tetragonal ordered LaNi2Sb0.5As1.5 [P-4m2, tetragonal]
functional: DFT (r2SCAN)
As 4p contribution to N(E_F) in states per eV per As atom: 0.28

cubic Fe2PtAl [F-43m, cubic]
functional: DFT (r2SCAN)
Fe 3d contribution to N(E_F) in states per eV per Fe atom: 0.56
Pt 5d contribution to N(E_F) in states per eV per Pt atom: 0.26
Al 3p contribution to N(E_F) in states per eV per Al atom: 0.21

monoclinic Y4SiSbTe2 [P2/m, monoclinic]
functional: r2SCAN+rVV10
Y 4d contribution to N(E_F) in states per eV per Y atom: 0.43
Si 3p contribution to N(E_F) in states per eV per Si atom: 0.078
Sb 5s contribution to N(E_F) in states per eV per Sb atom: 0.002
Sb 5p contribution to N(E_F) in states per eV per Sb atom: 0.066
Te 5s contribution to N(E_F) in states per eV per Te atom: 0.002
Te 5p contribution to N(E_F) in states per eV per Te atom: 0.059

monoclinic Rh4Si3Sb [Pm, monoclinic]
functional: DFT (r2SCAN)
Rh 4d contribution to N(E_F) in states per eV per Rh atom: 0.22
Si 3p contribution to N(E_F) in states per eV per Si atom: 0.13
Sb 5s contribution to N(E_F) in states per eV per Sb atom: 0.018
Sb 5p contribution to N(E_F) in states per eV per Sb atom: 0.15

orthorhombic Pa3B2C4 [Immm, orthorhombic]
functional: DFT (r2SCAN)
Pa 6d contribution to N(E_F) in states per eV per Pa atom: 0.26
Pa 5f contribution to N(E_F) in states per eV per Pa atom: 0.76
B 2p contribution to N(E_F) in states per eV per B atom: 0.11
C 2p contribution to N(E_F) in states per eV per C atom: 0.092

rhombohedral InTi3S6 [R-3, rhombohedral]
functional: DFT (r2SCAN)
In 5s contribution to N(E_F) in states per eV per In atom: 0.014
In 5p contribution to N(E_F) in states per eV per In atom: 0.13
Ti 3d contribution to N(E_F) in states per eV per Ti atom: 1.01
S 3p contribution to N(E_F) in states per eV per S atom: 0.086

hexagonal ErCo3B2 [P6/mmm, hexagonal]
functional: DFT (r2SCAN)
Er 5d contribution to N(E_F) in states per eV per Er atom: 0.18
Co 3d contribution to N(E_F) in states per eV per Co atom: 0.43
B 2p contribution to N(E_F) in states per eV per B atom: 0.19

hexagonal La2CoSi3 [P6/mmm, hexagonal]
functional: DFT (r2SCAN)
La 5d contribution to N(E_F) in states per eV per La atom: 0.51
La 4f contribution to N(E_F) in states per eV per La atom: 0.063
Co 3d contribution to N(E_F) in states per eV per Co atom: 1.18
Si 3p contribution to N(E_F) in states per eV per Si atom: 0.16

orthorhombic PtIrO4 [Cmmm, orthorhombic]
functional: DFT (r2SCAN)
Pt 5d contribution to N(E_F) in states per eV per Pt atom: 0.41
Ir 5d contribution to N(E_F) in states per eV per Ir atom: 0.70
O 2p contribution to N(E_F) in states per eV per O atom: 0.17

LaYZn2Ga2 [P-3m1]
functional: DFT (r2SCAN)
La 5d contribution to N(E_F) in states per eV per La atom: 1.04
La 4f contribution to N(E_F) in states per eV per La atom: 0.051
Y 4d contribution to N(E_F) in states per eV per Y atom: 0.77
Zn 3d contribution to N(E_F) in states per eV per Zn atom: 0.017
Ga 4s contribution to N(E_F) in states per eV per Ga atom: 0.006
Ga 4p contribution to N(E_F) in states per eV per Ga atom: 0.28

Fe3Co2Pt3 [Immm]
functional: DFT (r2SCAN)
Fe 3d contribution to N(E_F) in states per eV per Fe atom: 0.68
Co 3d contribution to N(E_F) in states per eV per Co atom: 0.85
Pt 5d contribution to N(E_F) in states per eV per Pt atom: 0.25

orthorhombic ZrTi5Fe6 [Cmmm, orthorhombic]
functional: DFT (r2SCAN)
Zr 4d contribution to N(E_F) in states per eV per Zr atom: 0.14
Ti 3d contribution to N(E_F) in states per eV per Ti atom: 0.18
Fe 3d contribution to N(E_F) in states per eV per Fe atom: 0.13

trigonal Y2Rh12Si7 [P-3, trigonal]
functional: DFT (r2SCAN)
Y 4d contribution to N(E_F) in states per eV per Y atom: 0.27
Rh 4d contribution to N(E_F) in states per eV per Rh atom: 0.31
Si 3p contribution to N(E_F) in states per eV per Si atom: 0.18

tetragonal Y2MgAu3Ga4 [P-4m2, tetragonal]
functional: DFT (r2SCAN)
Y 4d contribution to N(E_F) in states per eV per Y atom: 0.76
Au 5d contribution to N(E_F) in states per eV per Au atom: 0.10
Ga 4s contribution to N(E_F) in states per eV per Ga atom: 0.032
Ga 4p contribution to N(E_F) in states per eV per Ga atom: 0.48

rhombohedral NaTl2Rh3O8 [R3m, rhombohedral]
functional: DFT (r2SCAN)
Tl 6s contribution to N(E_F) in states per eV per Tl atom: 0.030
Tl 6p contribution to N(E_F) in states per eV per Tl atom: 0.018
Rh 4d contribution to N(E_F) in states per eV per Rh atom: 0.23
O 2p contribution to N(E_F) in states per eV per O atom: 0.050

Rb6KO4 [P63mc]
functional: r2SCAN+rVV10
O 2p contribution to N(E_F) in states per eV per O atom: 2.26